{"formula": "BaS6SnSr4", "sg": "C2/m", "xc": "DFT-HSE06", "density [g/cm³]": 3.944, "mean distance to the nearest neighbour [Å]": 2.986, "lattice constant a [Å]": 7.436, "lattice constant b [Å]": 12.91, "lattice constant c [Å]": 7.432, "β of the conventional cell [°]": 109.5}
{"formula": "Si19.5La14.4B2.2O63.9 glass", "xc": "r²SCAN+rVV10", "remark": "a learned potential made the glass", "density [g/cm³]": 4.25}
{"formula": "Al2N", "sg": "Pc", "xc": "DFT-r2SCAN", "density [g/cm³]": 2.99, "energy above competing phases [meV/atom]": 74, "cohesive energy [eV/atom]": 5.00, "states at Fermi level [per eV per atom]": 0.12}
{"formula": "In28.1Sn9.9O62 glass", "xc": "r²SCAN+rVV10", "remark": "a learned potential made the glass", "density [g/cm³]": 6.80}
{"formula": "CrGe3", "sg": "Pmma", "xc": "DFT-r2SCAN", "density [g/cm³]": 5.55, "energy above competing phases [meV/atom]": 129, "cohesive energy [eV/atom]": 3.66, "states at Fermi level [per eV per atom]": 0.23}
{"formula": "ordered Ca0.5Sr0.5Se0.5Te0.5", "sg": "R3m", "xc": "DFT-HSE06", "density [g/cm³]": 4.393, "mean distance to the nearest neighbour [Å]": 3.105, "lattice constant a [Å]": 4.464, "lattice constant c [Å]": 21.97, "mean distance from the Ca site to its 6 nearest neighbours [Å]": 3.111}
{"formula": "GaPd2Pr", "sg": "Pnma", "xc": "DFT-r2SCAN", "density [g/cm³]": 9.06, "energy above competing phases [meV/atom]": -20, "states at Fermi level [per eV per atom]": 0.46}
{"formula": "GeSiAsSe glass (atomic ratio Ge:Si:As:Se = 11:10:17:62)", "xc": "r²SCAN+rVV10", "remark": "a learned potential made the glass", "density [g/cm³]": 3.918, "Young's modulus [GPa]": 13.232, "mean coordination": 2.593, "mean bond length [Å]": 2.371, "formation energy [eV/atom]": -0.210}